First-principles data

According to optB88-vdW, ScNbPS₂ (R3m) has a volume of the conventional unit cell (hexagonal axes) of 294.3 Å³ and a number of formula units Z of 3.

According to PET-MAD-S 1.6 (machine-learned potential), CaCu₄Zn₄ (I4/m) has a volume of the unit cell of 290.3 Å³ and a number of atoms in the cell of 18.

At the r2SCAN+rVV10 level, Tl₂GaAlTe₄ (I-42m) shows a conventional cell volume of 492.6 Å³, a number of formula units Z of 2 and a volume per atom of 30.79 Å³.

At the PBEsol level, Ga₅Al₂As₅Sb₂ (R3m) shows a unit cell volume (hexagonal axes, 42 atoms) of 1028 Å³.

According to LDA, rock-salt sodium iodide has a unit cell volume of 246.3 Å³ and a number of formula units Z of 4.

At the r2SCAN level, RbPbSbBr₆ (P312) shows a unit cell volume (9 atoms) of 368.3 Å³.

According to PBEsol, AuAg₃In₄ (P3m1) has a cell volume of 162.1 Å³ and a number of formula units Z of 1.

According to PET-OMAD-S (machine-learned potential), HfTi₃N (Amm2) has a unit cell volume (10 atoms) of 151.3 Å³.

According to PBEsol, CaPtGa₂ (Cmcm) has a cell volume V (Z = 4) of 297.8 Å³.

According to LDA, NbMoN2 (P-3m1) has a volume of the conventional unit cell (8 atoms) of 80.27 Å³.

At the Stillinger-Weber (force field) level, Cd₄ZnHgSe₅Te (Cm) shows a volume of the unit cell of 667.0 Å³, a number of atoms in the cell of 24 and a volume per atom of 27.79 Å³.

At the PBEsol level, Li₂Ga₂SiS₆ (Cc) shows a cell volume (44 atoms) of 889.0 Å³ and a volume per atom of 20.21 Å³.